First-principles data

## Mg9GaO8 (P-3m1)
r²SCAN, from the optical spectrum results
plasma energy of the free electrons: 3.54 eV

## Na4NbO4 (I-42m)
r²SCAN, from the optical spectrum results
plasma energy of the free electrons: 2.69 eV